DFT results

Compound & Space group & Functional & Computed onset energy in excess of the band gap E_g [eV] & Lowest photon energy with direct absorption coefficient α_dir ≥ 10 μm⁻¹ [eV] & Optical absorption coefficient for vertical transitions at a wavelength of 589 nm [per μm] & Ideal solar cell efficiency for a 0.5 μm thick absorber with direct absorption only [%] \\
\hline
Cs4AsH & C2/c & r²SCAN+rVV10 shifted to the HSE06 gap & 0.25 & 1.73 & 28 & 26.1 \\